Compound; Symmetry; Method; Inverse range of the screening [Å⁻¹]
caesium tantalate; P4mm; a fit to the RPA's screening (on r2SCAN's bands); 1.32
O7Sn4; P42/m; a fit to the RPA's screening (on r2SCAN's bands); 1.33